First-principles data

| Formula | Space group | Method | Result |
|---|---|---|---|
| rhombohedral CaLa<sub>2</sub>NbO<sub>6</sub> | R-3 | r²SCAN | principal component of the electric field gradient at the calcium site 3.28 ×10²¹ V/m²; EFG asymmetry (Ca) 0.00; absolute value of the nuclear quadrupole coupling constant of calcium 3.24 MHz; max. NQR freq. (Ca) 0.693 MHz; principal component of the electric field gradient at the lanthanum site 18.1 ×10²¹ V/m²; EFG asymmetry (La) 0.00 |
| FrFe2Se3 | Cmcm | r²SCAN+rVV10 | principal component of the electric field gradient at the francium site -4.45 ×10²¹ V/m²; EFG asymmetry (Fr) 0.63; principal component of the electric field gradient at the iron site 3.40 ×10²¹ V/m²; EFG asymmetry (Fe) 0.76 |